| Crystal | Symmetry | Theory | Remark | Result |
|---|---|---|---|---|
| 3R-NbS2 | No. 160 | GFN1-xTB (tight binding) | doubtful: it relaxed to a cell whose proportions differ from the given one's by over 8% | unit cell volume (hexagonal axes) 143.3 Å³; number of formula units Z 3 |
| CaAu2Zn5 | No. 71 | r2SCAN meta-GGA | - | unit-cell volume (Z = 2) 289.3 Å³; volume per atom 18.08 Å³ |
| HfIn3N4 | Pm-3m | WC | - | volume of the unit cell 103.7 Å³; number of atoms in the cell 8; volume per atom 12.96 Å³ |
| Ga3Al5As4P4 | No. 160 | r2SCAN meta-GGA | - | cell volume V (hexagonal axes) 1038 Å³; number of formula units Z 3 |
| Zn3SnMo4O16 | No. 8 | r2SCAN meta-GGA | - | unit-cell volume 684.0 Å³; number of formula units Z 2 |
| Ti2Si | I4/mcm | DFT (PBEsol) | - | unit cell volume (12 atoms) 181.5 Å³ |
| 4H-ZnS | - | r2SCAN meta-GGA | - | conventional cell volume 156.5 Å³; number of atoms in the cell 8 |
| RbNaIn2Te4 | No. 125 | r2SCAN+rVV10 | - | unit cell volume 535.5 Å³; number of atoms in the cell 16 |
| Zr24Sn7RuO64 | No. 215 | r2SCAN meta-GGA | - | unit cell volume 1075 Å³; number of atoms in the cell 96 |
| VTe2 | No. 164 | DFT-LDA | doubtful | unit-cell volume (3 atoms) 68.72 Å³; volume per atom 22.91 Å³ |
| AgIn6Bi | No. 123 | r2SCAN+SOC | - | unit cell volume 207.5 Å³; number of atoms in the cell 8 |
| Au4Li | No. 166 | DFT (PBE) | - | unit cell volume (hexagonal axes, 15 atoms) 257.0 Å³ |
| Ge | No. 194 | r2SCAN meta-GGA | - | unit cell volume 75.07 Å³; number of atoms in the cell 4 |
| Rb2Ag2TiSe4 | C222 | r2SCAN+D3(BJ) | - | volume of the conventional unit cell (18 atoms) 509.0 Å³ |
| hcp Dy | P63/mmc | r2SCAN+D3 | - | unit cell volume (2 atoms) 63.06 Å³; volume per atom 31.53 Å³ |
| MnRhGe | No. 62 | r2SCAN meta-GGA | - | conventional cell volume 178.7 Å³; number of atoms in the cell 12 |
| Li3NiCoMnO6 | C2 | vdW-DF3-opt2 | - | unit cell volume (24 atoms) 199.9 Å³ |
| 1T-HfS2 | P-3m1 | HSE06+D3 | - | volume of the conventional unit cell (3 atoms) 68.19 Å³ |
| InB2P2Sb | P3m1 | PBEsol+D3(BJ) | - | unit cell volume (Z = 1) 103.9 Å³ |
| Pt9Al2Ge | No. 164 | DFT (PBEsol) | - | conventional cell volume (12 atoms) 175.9 Å³ |
| CoAl2 | No. 225 | SCAN+rVV10 | - | unit cell volume (12 atoms) 173.2 Å³ |
| RbCO2N5 | Cc | r2SCAN+rVV10 | - | unit cell volume (36 atoms) 518.0 Å³ |
| K3Pt2O4 | No. 63 | r2SCAN meta-GGA | - | volume of the unit cell (Z = 4) 647.6 Å³ |
| B2 ScRh | No. 221 | DFT (PBEsol) | - | volume of the unit cell (2 atoms) 32.46 Å³ |
| Ru2Ni3AlSi4 | No. 65 | r2SCAN meta-GGA | - | volume of the conventional unit cell 233.4 Å³; number of formula units Z 2 |
| AgZnPO4 | No. 173 | r2SCAN meta-GGA | - | unit-cell volume (56 atoms) 737.0 Å³; volume per atom 13.16 Å³ |
| Cd2SnGeP4 | C2 | PET-OMat-S+D3(BJ) (machine-learned potential) | - | unit cell volume 379.4 Å³; number of formula units Z 2 |
| Be2Ge2P3Sb | No. 5 | PBEsol+SOC | - | unit-cell volume 303.0 Å³; number of atoms in the cell 16; volume per atom 18.94 Å³ |
| Cs2AuCuTe2 | C2/m | r2SCAN meta-GGA | - | volume of the unit cell (Z = 2) 524.5 Å³ |
| MoFe2B4 | Immm | r2SCAN meta-GGA | - | unit cell volume 117.2 Å³; number of atoms in the cell 14 |
| orthorhombic tridymite (SiO2) | No. 20 | Vashishta (force field) | - | cell volume 344.9 Å³; number of formula units Z 8; volume per atom 14.37 Å³ |
| SiSSe | No. 156 | optB88-vdW | - | unit-cell volume 60.91 Å³; number of formula units Z 1; volume per atom 20.30 Å³ |